Calculated properties

We ran r2SCAN+U on cubic strontium nickel molybdate and found that its magnetic moment is 0.00 μB/formula unit.